Crystal	Symmetry	Method	Result	measured
BiMnSe2Br	Pnma	r2SCAN+rVV10 shifted to the HSE06 gap	refractive index at long wavelengths 3.01; electronic permittivity 9.08; refractive index at 589 nm 3.46; birefringence at long wavelengths 0.237; birefringence at 589 nm 0.395; onset of direct absorption at 1 per μm 2.50 eV	-
strontium calcium iridium oxide (Sr7CaIr2O12)	R32	r2SCAN shifted to the HSE06 gap	refractive index at long wavelengths 2.32; electronic permittivity 5.37; refractive index at 589 nm 1.41; birefringence at long wavelengths 0.279; birefringence at 589 nm 0.777; onset of direct absorption at 1 per μm 1.42 eV	-
rubidium thallium manganese bromide (RbTlMn2Br8)	P-3	r2SCAN+U+rVV10 shifted to the HSE06 gap	refractive index at long wavelengths 2.05; electronic permittivity 4.21; refractive index at 589 nm 2.39; birefringence at long wavelengths 0.073; birefringence at 589 nm 0.584; onset of direct absorption at 1 per μm 1.85 eV	-
chromium protactinium tantalum oxide (CrPaTaO6)	C2/c	r2SCAN+U shifted to the HSE06 gap	refractive index at long wavelengths 2.10; electronic permittivity 4.41; refractive index at 589 nm 2.16; birefringence at long wavelengths 0.214; birefringence at 589 nm 0.229; Abbe number 23	-
MnPdAsO6	C2/c	r2SCAN+U shifted to the HSE06 gap	refractive index at long wavelengths 2.70; electronic permittivity 7.27; refractive index at 589 nm 3.10; birefringence at long wavelengths 0.194; birefringence at 589 nm 0.246; onset of direct absorption at 1 per μm 1.60 eV	-
MgGeTe2	R-3m	r2SCAN+rVV10 shifted to the HSE06 gap	refractive index at long wavelengths 4.05; electronic permittivity 16.4; refractive index at 589 nm 5.97; birefringence at long wavelengths 0.145; birefringence at 589 nm 0.597; onset of direct absorption at 1 per μm 1.87 eV	-
C4H12N4O7Zn	P-1	r2SCAN+rVV10 shifted to the HSE06 gap	refractive index at long wavelengths 1.63; electronic permittivity 2.64; refractive index at 589 nm 1.64; birefringence at long wavelengths 0.069; birefringence at 589 nm 0.074; Abbe number 52	-
Ga2O3	Pbcn	r2SCAN shifted to the HSE06 gap	refractive index at long wavelengths 1.96; electronic permittivity 3.85; refractive index at 589 nm 1.99; birefringence at long wavelengths 0.011; birefringence at 589 nm 0.011; Abbe number 44	Ga2O3 (C2/m): refractive index 1.93; Ga2O3 (β, C2/m): electronic permittivity 3.57